PET-OMat-S (machine-learned potential) predicts that trigonal AlB$_{2}$N$_{2}$P (P3m1) (under biaxial strain of +1.5% in the (0001) plane) has a V/N of 9.9 A^3/atom.